{"compound": "AsNaS2", "space_group": "Pm", "method": "GGA-PBEsol", "volume of the conventional unit cell (4 atoms) [Å³]": 86.79}
{"compound": "AsCr3Hf3P2", "space_group": "P-62m", "method": "HSE03", "unit cell volume [Å³]": 130.6, "number of formula units Z": 1}
{"compound": "Li9NS3", "space_group": "Pm-3m", "method": "r²SCAN", "cell volume V [Å³]": 163.0, "number of atoms in the cell": 13}
{"compound": "CO32Sc7V7Zr", "space_group": "Cm", "method": "HSE06", "unit-cell volume [Å³]": 1111, "number of formula units Z": 2}
{"compound": "Mo2Sb3", "space_group": "C2/m", "method": "r²SCAN", "unit-cell volume [Å³]": 425.0, "number of atoms in the cell": 20, "volume per atom [Å³]": 21.25}
{"compound": "AlGaInP3", "space_group": "Cc", "method": "GGA-PBEsol", "unit cell volume (Z = 4) [Å³]": 523.9}
{"compound": "BiO6RuSr2", "space_group": "P4/mmm", "method": "MACE-MPA-0 (machine-learned potential)", "unit cell volume [Å³]": 148.2, "number of atoms in the cell": 10}
{"compound": "CsLuO2", "space_group": "P6_3/mmc", "method": "r²SCAN", "conventional cell volume (8 atoms) [Å³]": 141.2}
{"compound": "SnYZn", "space_group": "P6_3/mmc", "method": "HSE06", "conventional cell volume (6 atoms) [Å³]": 134.8}
{"compound": "yttrium oxide hydroxide (YO(OH))", "space_group": "Pmn2_1", "method": "HSE06", "volume of the unit cell [Å³]": 92.40, "number of atoms in the cell": 8, "volume per atom [Å³]": 11.55}
{"compound": "AlGaGe2Nb5Ta3", "space_group": "P1", "method": "r2SCAN+SOC", "cell volume [Å³]": 203.6, "number of formula units Z": 1}
{"compound": "Al3Pt5", "space_group": "Cmmm", "method": "GGA-PBEsol", "cell volume (16 atoms) [Å³]": 230.7}
{"compound": "Ge3Pd2", "space_group": "P6_3/mmc", "method": "GGA-PBEsol", "unit-cell volume [Å³]": 173.3, "number of formula units Z": 2}
{"compound": "F2O6P2Ti", "space_group": "P-3", "method": "r2SCAN+D3(BJ)", "unit cell volume [Å³]": 141.2, "number of atoms in the cell": 11}
{"compound": "ordered GaAl0.5In0.5S3", "space_group": "Cm", "method": "GGA-PBE", "unit cell volume (20 atoms) [Å³]": 447.1}
{"compound": "HfMo2N4Ti", "space_group": "Pmm2", "method": "r²SCAN", "unit-cell volume [Å³]": 81.66, "number of formula units Z": 1}